According to r2SCAN, Au6AgMn2 [C2/m, monoclinic] has a plasma frequency of 4.63 eV, a rms Fermi velocity of 6.80 ×10⁵ m/s, a resistivity times mean free path of 16.9 ×10⁻¹⁶ Ω m², a lowest plasma frequency of 3.95 eV, a highest plasma frequency of 5.00 eV and a resistivity times mean free path along best axis of 14.8 ×10⁻¹⁶ Ω m². At the r2SCAN level, Au3Ag4Pd2 [C2/m, monoclinic] shows a plasma frequency of 6.09 eV, a rms Fermi velocity of 9.44 ×10⁵ m/s, a resistivity times mean free path of 13.1 ×10⁻¹⁶ Ω m², a lowest plasma frequency of 5.91 eV, a highest plasma frequency of 6.27 eV and a resistivity times mean free path along best axis of 12.5 ×10⁻¹⁶ Ω m². At the r2SCAN level, TaGa2Al [I-4m2] shows a plasma frequency of 2.16 eV, a rms Fermi velocity of 4.30 ×10⁵ m/s, a resistivity times mean free path of 56.9 ×10⁻¹⁶ Ω m², a lowest plasma frequency of 1.88 eV, a highest plasma frequency of 2.28 eV and a resistivity times mean free path along best axis of 55.1 ×10⁻¹⁶ Ω m². At the r2SCAN+rVV10 level, HfPu2Tl3S6 [C2/m, monoclinic] shows a plasma frequency of 0.74 eV, a rms Fermi velocity of 1.02 ×10⁵ m/s, a resistivity times mean free path of 100 ×10⁻¹⁶ Ω m², a lowest plasma frequency of 0.34 eV, a highest plasma frequency of 1.09 eV and a resistivity times mean free path along best axis of 49.1 ×10⁻¹⁶ Ω m². According to r2SCAN, NiV3P4 [Pm, monoclinic] has a plasma frequency of 1.81 eV, a rms Fermi velocity of 2.24 ×10⁵ m/s, a resistivity times mean free path of 35.6 ×10⁻¹⁶ Ω m², a lowest plasma frequency of 1.68 eV, a highest plasma frequency of 1.98 eV and a resistivity times mean free path along best axis of 31.4 ×10⁻¹⁶ Ω m². At the r2SCAN level, Al8Cr4Si3 [P-1, triclinic] shows a plasma frequency of 0.85 eV, a rms Fermi velocity of 1.45 ×10⁵ m/s, a resistivity times mean free path of 106 ×10⁻¹⁶ Ω m², a lowest plasma frequency of 0.77 eV, a highest plasma frequency of 0.91 eV and a resistivity times mean free path along best axis of 93.9 ×10⁻¹⁶ Ω m². According to r2SCAN, Mo6CsSe7 [R-3, rhombohedral] has a plasma frequency of 0.88 eV, a rms Fermi velocity of 1.28 ×10⁵ m/s, a resistivity times mean free path of 96.8 ×10⁻¹⁶ Ω m², a lowest plasma frequency of 0.38 eV, a highest plasma frequency of 1.05 eV and a resistivity times mean free path along best axis of 71.4 ×10⁻¹⁶ Ω m². According to r2SCAN, CuPdV [P4/nmm, tetragonal] has a plasma frequency of 4.56 eV, a rms Fermi velocity of 4.35 ×10⁵ m/s, a resistivity times mean free path of 11.2 ×10⁻¹⁶ Ω m², a lowest plasma frequency of 3.96 eV, a highest plasma frequency of 4.84 eV and a resistivity times mean free path along best axis of 9.98 ×10⁻¹⁶ Ω m². According to r2SCAN+rVV10, La2C [Cmce] has a plasma frequency of 3.24 eV, a rms Fermi velocity of 4.35 ×10⁵ m/s, a resistivity times mean free path of 21.1 ×10⁻¹⁶ Ω m², a lowest plasma frequency of 2.51 eV, a highest plasma frequency of 3.57 eV and a resistivity times mean free path along best axis of 17.2 ×10⁻¹⁶ Ω m². According to r2SCAN, AlGa3Rh2Sc2 [Cm, monoclinic] has a plasma frequency of 4.64 eV, a rms Fermi velocity of 4.80 ×10⁵ m/s, a resistivity times mean free path of 11.6 ×10⁻¹⁶ Ω m², a lowest plasma frequency of 4.26 eV, a highest plasma frequency of 5.11 eV and a resistivity times mean free path along best axis of 9.98 ×10⁻¹⁶ Ω m². At the r2SCAN+rVV10 level, BiPd2Sr [R-3m, rhombohedral] shows a plasma frequency of 4.61 eV, a rms Fermi velocity of 6.06 ×10⁵ m/s, a resistivity times mean free path of 15.9 ×10⁻¹⁶ Ω m², a lowest plasma frequency of 2.01 eV, a highest plasma frequency of 5.46 eV and a resistivity times mean free path along best axis of 11.9 ×10⁻¹⁶ Ω m². At the r2SCAN level, SnPtP [P2_1/c, monoclinic] shows a plasma frequency of 0.37 eV, a rms Fermi velocity of 2.31 ×10⁵ m/s, a resistivity times mean free path of 949 ×10⁻¹⁶ Ω m², a lowest plasma frequency of 0.27 eV, a highest plasma frequency of 0.48 eV and a resistivity times mean free path along best axis of 596 ×10⁻¹⁶ Ω m². According to r2SCAN, Fe3Mn [Fm-3m, cubic] has a plasma frequency of 5.64 eV, a rms Fermi velocity of 4.12 ×10⁵ m/s, a resistivity times mean free path of 8.26 ×10⁻¹⁶ Ω m² and a spin polarisation of current of 43 %. According to r2SCAN, Y3Ru3Al [Cmcm] has a plasma frequency of 2.53 eV, a rms Fermi velocity of 2.77 ×10⁵ m/s, a resistivity times mean free path of 23.7 ×10⁻¹⁶ Ω m², a lowest plasma frequency of 2.46 eV, a highest plasma frequency of 2.63 eV and a resistivity times mean free path along best axis of 20.5 ×10⁻¹⁶ Ω m². At the r2SCAN level, CuAuZn4 [C2/m] shows a plasma frequency of 8.09 eV, a rms Fermi velocity of 11.5 ×10⁵ m/s, a resistivity times mean free path of 9.05 ×10⁻¹⁶ Ω m², a lowest plasma frequency of 7.65 eV, a highest plasma frequency of 8.45 eV and a resistivity times mean free path along best axis of 8.54 ×10⁻¹⁶ Ω m². At the r2SCAN level, WErC2 [Pnma, orthorhombic] shows a plasma frequency of 3.31 eV, a rms Fermi velocity of 4.44 ×10⁵ m/s, a resistivity times mean free path of 21.4 ×10⁻¹⁶ Ω m², a lowest plasma frequency of 2.58 eV, a highest plasma frequency of 3.84 eV and a resistivity times mean free path along best axis of 17.0 ×10⁻¹⁶ Ω m². At the r2SCAN level, Au4AgCu [C2/m, monoclinic] shows a plasma frequency of 7.90 eV, a rms Fermi velocity of 12.4 ×10⁵ m/s, a resistivity times mean free path of 10.1 ×10⁻¹⁶ Ω m², a lowest plasma frequency of 7.57 eV, a highest plasma frequency of 8.41 eV and a resistivity times mean free path along best axis of 9.03 ×10⁻¹⁶ Ω m². At the r2SCAN level, AlMnPt2 [P4/mmm, tetragonal] shows a plasma frequency of 3.77 eV, a rms Fermi velocity of 6.36 ×10⁵ m/s, a resistivity times mean free path of 23.8 ×10⁻¹⁶ Ω m², a lowest plasma frequency of 3.42 eV, a highest plasma frequency of 3.93 eV and a resistivity times mean free path along best axis of 22.5 ×10⁻¹⁶ Ω m². At the r2SCAN level, ZnSc8 [I4/mmm, tetragonal] shows a plasma frequency of 1.60 eV, a rms Fermi velocity of 1.44 ×10⁵ m/s, a resistivity times mean free path of 31.5 ×10⁻¹⁶ Ω m², a lowest plasma frequency of 1.54 eV, a highest plasma frequency of 1.71 eV and a resistivity times mean free path along best axis of 28.0 ×10⁻¹⁶ Ω m². At the r2SCAN level, Mo3NiB3 [Cmcm] shows a plasma frequency of 3.83 eV, a rms Fermi velocity of 4.03 ×10⁵ m/s, a resistivity times mean free path of 14.7 ×10⁻¹⁶ Ω m², a lowest plasma frequency of 3.52 eV, a highest plasma frequency of 3.99 eV and a resistivity times mean free path along best axis of 13.7 ×10⁻¹⁶ Ω m². At the r2SCAN level, MgPtCuZn [F-43m] shows a plasma frequency of 8.19 eV, a rms Fermi velocity of 11.1 ×10⁵ m/s and a resistivity times mean free path of 8.26 ×10⁻¹⁶ Ω m². At the r2SCAN level, Ga3Ir2Ca2 [C2/m, monoclinic] shows a plasma frequency of 3.52 eV, a rms Fermi velocity of 4.83 ×10⁵ m/s, a resistivity times mean free path of 20.6 ×10⁻¹⁶ Ω m², a lowest plasma frequency of 2.63 eV, a highest plasma frequency of 4.32 eV and a resistivity times mean free path along best axis of 14.6 ×10⁻¹⁶ Ω m². At the r2SCAN level, Pt12Cr3Hf [P4/mmm, tetragonal] shows a plasma frequency of 3.92 eV, a rms Fermi velocity of 2.76 ×10⁵ m/s, a resistivity times mean free path of 10.6 ×10⁻¹⁶ Ω m², a lowest plasma frequency of 3.12 eV, a highest plasma frequency of 4.26 eV and a resistivity times mean free path along best axis of 9.07 ×10⁻¹⁶ Ω m². According to r2SCAN, SrAgO2 [P4/mmm] has a plasma frequency of 4.52 eV, a rms Fermi velocity of 8.87 ×10⁵ m/s, a resistivity times mean free path of 21.6 ×10⁻¹⁶ Ω m², a lowest plasma frequency of 0.69 eV, a highest plasma frequency of 5.52 eV and a resistivity times mean free path along best axis of 14.5 ×10⁻¹⁶ Ω m².